Calculations on orthorhombic PdCo₂Cs₂Se₄ (Fmmm, orthorhombic) with r2SCAN+rVV10 yield a net magnetic moment μ of 0.00 μB per atom.
With DFT-PBEsol, we obtain for tetragonal Fe₃CrTa₄ (I4/mmm, tetragonal) a net magnetic moment μ of 0.21 μB per atom.
With DFT (r2SCAN), we obtain for tetragonal BiTl₃Au (P4₂/mnm, tetragonal) a net magnetic moment μ of 0.00 μB per atom.
Calculations on monoclinic Mn₆SSe₂Te₃ (Pm, monoclinic) (with the lattice vectors of Mg₆SSe₂Te₃) with BEEF-vdW yield a net magnetic moment μ of 2.49 μB per atom.
With DFT (r2SCAN), we obtain for TiMnSi2 (Pbam) a net magnetic moment μ of 0.00 μB per atom.
With DFT (r2SCAN), we obtain for orthorhombic MnZn₄Se₄S (Imm2, orthorhombic) a net magnetic moment μ of 0.00 μB per atom.
Calculations on tetragonal TiZr₄Hf₃O₁₆ (I4̄m2, tetragonal) with DFT (r2SCAN) yield a net magnetic moment μ of 0.00 μB per atom.
With DFT (r2SCAN), we obtain for LaCoAs2 (Cmmm) a net magnetic moment μ of 0.00 μB per atom.
With DFT (r2SCAN), we obtain for tetragonal AlCuCo (P4/nmm, tetragonal) a net magnetic moment μ of 0.48 μB per atom.
With DFT (r2SCAN), we obtain for tetragonal CoTiLa (P4/nmm, tetragonal) a net magnetic moment μ of 0.00 μB per atom.
Calculations on tetragonal CrO (P4₂/mmc, tetragonal) with MS0 (remark: not the ground state) yield a net magnetic moment μ of 1.69 μB per atom.
With r2SCAN+rVV10, we obtain for hexagonal NiMg₃Sb (P6₃/m, hexagonal) (remark: the magnetic order is undecided) a net magnetic moment μ of 0.00 μB per atom.
Calculations on rhombohedral VNaRb₂F₆ (R3̄m, rhombohedral) with r2SCAN+U yield a net magnetic moment μ of 0.20 μB per atom.
Calculations on tetragonal Ag₄RuTi₃ (P4/mmm, tetragonal) (with the lattice vectors of Ti₃RuPd₄) with DFT-PBEsol yield a net magnetic moment μ of 0.06 μB per atom.
With r2SCAN+U, we obtain for tetragonal CrSr₂F₆ (P4₂/mnm, tetragonal) a net magnetic moment μ of 0.44 μB per atom.
Calculations on CrTi2SiC4 (P3m1) (on the lattice of WTi2SiC4) with MS1 yield a net magnetic moment μ of 0.25 μB per atom.